First-principles data

cubic Cs2AgSbBr6 by r2SCAN+rVV10, averaged at 300 K => average hole effective mass 0.36 m_e
Sc7IrCl12 in No. 148 by r2SCAN+rVV10 => ρ 3.34 g/cm^3, formation energy with respect to competing phases 11 meV per atom, cohesive energy per atom 4.81 eV atom⁻¹
MgPtSi in Pnma by r2SCAN, from the optical spectrum => plasma frequency ω_p of the free electrons 5.15 eV
PdPtGeSi in No. 6, (001) biaxial strain, ε_∥ = +1.5%, ε_⊥ = 0 by SCAN => DOS within ~0.2 eV of E_F 0.242 states/eV per atom
Ta2VNbC2 in P3m1 by r2SCAN meta-GGA => bulk modulus K 249 GPa
B3P2Sb in No. 119 by DFT (PBEsol) => lowest zone-centre optic mode frequency (negative when imaginary) 162.5 cm^-1, Tr(κ_L)/3 at 300 K 162.7 W m-1 K-1, lattice thermal conductivity perpendicular to the c axis at 300 K 204.6 W m-1 K-1, average lattice thermal conductivity of the isotopically pure crystal at 300 K 190.1 W m-1 K-1
SnSiP in P-3m1, wavelength: 633, thickness: 10 by r2SCAN meta-GGA => C* value in CIELAB colour space 2, fraction of incident solar radiation absorbed by a flat surface 37 %, visible light transmittance of a film 10 nm thick 22 %, bandwidth of hyperbolic dispersion 0.10 eV, reflectivity difference ΔR between polarisations at λ = 633 nm 13 points
GaAlBAs3 in P3m1, +3% biaxial strain in the (11-20) plane by DFT (PBEsol) (remark: without LO-TO splitting) => top zone-centre optical mode 583 cm^-1